NiRhZnGa intermetallic (Pmmm)
functional: r2SCAN meta-GGA
average partial charge on nickel by Bader partitioning: -0.20 e
average partial charge on rhodium by Bader partitioning: -0.68 e
average partial charge on zinc by Bader partitioning: 0.39 e
average partial charge on gallium by Bader partitioning: 0.48 e

CeSiO4 (I41/amd)
functional: r2SCAN meta-GGA
average partial charge on cerium by Bader partitioning: 2.52 e
average partial charge on silicon by Bader partitioning: 3.31 e
average partial charge on oxygen by Bader partitioning: -1.46 e

titanium manganese silicide Ti3Mn2Si3 (Cmcm)
functional: r2SCAN meta-GGA
average partial charge on titanium by Bader partitioning: 1.31 e
average partial charge on manganese by Bader partitioning: -0.09 e
average partial charge on silicon by Bader partitioning: -1.25 e

Tb4Ni11In20 intermetallic (C2/m)
functional: r2SCAN meta-GGA
average partial charge on terbium by Bader partitioning: 1.47 e
average partial charge on nickel by Bader partitioning: -0.58 e
average partial charge on indium by Bader partitioning: 0.02 e

C11H15N3O6 (P-1)
functional: r2SCAN+rVV10
average partial charge on carbon by Bader partitioning: 0.31 e
average partial charge on hydrogen by Bader partitioning: 0.32 e
average partial charge on oxygen by Bader partitioning: -1.00 e
average partial charge on nitrogen by Bader partitioning: -0.76 e

BaCuAsS3 (Pbam)
functional: r2SCAN meta-GGA
average partial charge on barium by Bader partitioning: 1.50 e
average partial charge on copper by Bader partitioning: 0.50 e
average partial charge on arsenic by Bader partitioning: 0.78 e
average partial charge on sulfur by Bader partitioning: -0.93 e

ZrMgTeO6 (P-31c)
functional: r2SCAN meta-GGA
average partial charge on magnesium by Bader partitioning: 1.79 e
average partial charge on zirconium by Bader partitioning: 2.69 e
average partial charge on tellurium by Bader partitioning: 3.43 e
average partial charge on oxygen by Bader partitioning: -1.32 e

CsPaSb2 (R-3m)
functional: r2SCAN+rVV10
average partial charge on cesium by Bader partitioning: 0.72 e
average partial charge on protactinium by Bader partitioning: 1.68 e
average partial charge on antimony by Bader partitioning: -1.20 e

magnesium platinum copper boride Mg2Pt4Cu2B (I4/mmm)
functional: r2SCAN meta-GGA
average partial charge on magnesium by Bader partitioning: 1.65 e
average partial charge on platinum by Bader partitioning: -0.97 e
average partial charge on copper by Bader partitioning: 0.14 e
average partial charge on boron by Bader partitioning: 0.30 e

Pt3Au5 intermetallic (Cmmm)
functional: r2SCAN meta-GGA
average partial charge on platinum by Bader partitioning: -0.08 e
average partial charge on gold by Bader partitioning: 0.05 e

YPd7Ga2 intermetallic (I4/mmm)
functional: r2SCAN meta-GGA
average partial charge on yttrium by Bader partitioning: 1.74 e
average partial charge on palladium by Bader partitioning: -0.43 e
average partial charge on gallium by Bader partitioning: 0.64 e

lithium plutonium zirconium selenide LiPuZrSe4 (Imma)
functional: r2SCAN+rVV10
average partial charge on lithium by Bader partitioning: 0.90 e
average partial charge on plutonium by Bader partitioning: 1.73 e
average partial charge on zirconium by Bader partitioning: 2.06 e
average partial charge on selenium by Bader partitioning: -1.17 e

L12 SnPd3 (Pm-3m)
functional: r2SCAN meta-GGA
average partial charge on palladium by Bader partitioning: -0.29 e
average partial charge on tin by Bader partitioning: 0.87 e

USI3 (Imma)
functional: r2SCAN+rVV10
average partial charge on uranium by Bader partitioning: 2.05 e
average partial charge on sulfur by Bader partitioning: -0.84 e
average partial charge on iodine by Bader partitioning: -0.40 e

lithium copper sulfide Li3CuS2 (Ibam)
functional: r2SCAN meta-GGA
average partial charge on lithium by Bader partitioning: 0.88 e
average partial charge on copper by Bader partitioning: 0.32 e
average partial charge on sulfur by Bader partitioning: -1.49 e

zirconium cobalt iridium arsenide Zr2CoIrAs2 (Pm)
functional: r2SCAN meta-GGA
average partial charge on zirconium by Bader partitioning: 1.65 e
average partial charge on cobalt by Bader partitioning: -0.65 e
average partial charge on iridium by Bader partitioning: -1.27 e
average partial charge on arsenic by Bader partitioning: -0.69 e

C15H11FN2O3S (P-1)
functional: r2SCAN+rVV10
average partial charge on carbon by Bader partitioning: 0.15 e
average partial charge on hydrogen by Bader partitioning: 0.16 e
average partial charge on oxygen by Bader partitioning: -1.33 e
average partial charge on nitrogen by Bader partitioning: -1.31 e
average partial charge on sulfur by Bader partitioning: 3.21 e
average partial charge on fluorine by Bader partitioning: -0.69 e

CrMnIrGa intermetallic (F-43m)
functional: r2SCAN meta-GGA
average partial charge on chromium by Bader partitioning: 0.67 e
average partial charge on manganese by Bader partitioning: 0.63 e
average partial charge on iridium by Bader partitioning: -1.58 e
average partial charge on gallium by Bader partitioning: 0.28 e

C21H14O5 (P-1)
functional: r2SCAN+rVV10
average partial charge on carbon by Bader partitioning: 0.24 e
average partial charge on hydrogen by Bader partitioning: 0.06 e
average partial charge on oxygen by Bader partitioning: -1.19 e

CaScSn intermetallic (P4/nmm)
functional: r2SCAN meta-GGA
average partial charge on calcium by Bader partitioning: 1.36 e
average partial charge on scandium by Bader partitioning: 1.23 e
average partial charge on tin by Bader partitioning: -2.59 e

Y2RuRh intermetallic (P4/mmm)
functional: r2SCAN meta-GGA
average partial charge on yttrium by Bader partitioning: 1.55 e
average partial charge on ruthenium by Bader partitioning: -1.59 e
average partial charge on rhodium by Bader partitioning: -1.52 e

palladium copper antimonide PdCu4Sb (F-43m)
functional: r2SCAN meta-GGA
average partial charge on palladium by Bader partitioning: -0.26 e
average partial charge on copper by Bader partitioning: 0.00 e
average partial charge on antimony by Bader partitioning: 0.26 e

strontium copper germanide SrCu2Ge2 (I4/mmm)
functional: r2SCAN meta-GGA
average partial charge on strontium by Bader partitioning: 1.37 e
average partial charge on copper by Bader partitioning: -0.14 e
average partial charge on germanium by Bader partitioning: -0.54 e

iridium indium germanide IrInGe (P4/nmm)
functional: r2SCAN meta-GGA
average partial charge on iridium by Bader partitioning: -1.20 e
average partial charge on indium by Bader partitioning: 0.63 e
average partial charge on germanium by Bader partitioning: 0.58 e

CaLa6OsI12 (R-3)
functional: r2SCAN+rVV10
average partial charge on calcium by Bader partitioning: 1.51 e
average partial charge on lanthanum by Bader partitioning: 1.58 e
average partial charge on osmium by Bader partitioning: -2.58 e
average partial charge on iodine by Bader partitioning: -0.70 e

Sc3CNS (P-3m1)
functional: r2SCAN meta-GGA
average partial charge on scandium by Bader partitioning: 1.78 e
average partial charge on carbon by Bader partitioning: -2.03 e
average partial charge on nitrogen by Bader partitioning: -1.94 e
average partial charge on sulfur by Bader partitioning: -1.36 e

dysprosium palladium silicide DyPd2Si (Pnma)
functional: r2SCAN meta-GGA
average partial charge on dysprosium by Bader partitioning: 1.66 e
average partial charge on palladium by Bader partitioning: -0.86 e
average partial charge on silicon by Bader partitioning: 0.06 e

V2CrTe2Se4 (Pc)
functional: r2SCAN+rVV10
average partial charge on chromium by Bader partitioning: 0.84 e
average partial charge on vanadium by Bader partitioning: 1.38 e
average partial charge on tellurium by Bader partitioning: -0.38 e
average partial charge on selenium by Bader partitioning: -0.71 e

Y3RuZn2 intermetallic (P4/mmm)
functional: r2SCAN meta-GGA
average partial charge on yttrium by Bader partitioning: 1.50 e
average partial charge on ruthenium by Bader partitioning: -1.86 e
average partial charge on zinc by Bader partitioning: -1.32 e

nickel palladium boride NiPd2B (Pmma)
functional: r2SCAN meta-GGA
average partial charge on nickel by Bader partitioning: 0.16 e
average partial charge on palladium by Bader partitioning: -0.09 e
average partial charge on boron by Bader partitioning: 0.02 e

nickel zinc telluride Ni5ZnTe (P4/mmm)
functional: r2SCAN meta-GGA
average partial charge on nickel by Bader partitioning: -0.06 e
average partial charge on zinc by Bader partitioning: 0.31 e
average partial charge on tellurium by Bader partitioning: -0.02 e

La3PtCu (P-1)
functional: r2SCAN meta-GGA
average partial charge on lanthanum by Bader partitioning: 1.06 e
average partial charge on platinum by Bader partitioning: -1.86 e
average partial charge on copper by Bader partitioning: -1.32 e